Within r²SCAN, orthorhombic MgPPt2 (Pnma) is found to have a product of resistivity and electron mean free path along the least favourable axis of 85.2 ×10⁻¹⁶ Ω m². Within HSE, cubic Cd3S4Zn (Pm-3m) is found to have an ω_max(Γ) of the simulation cell of 267.9 1/cm.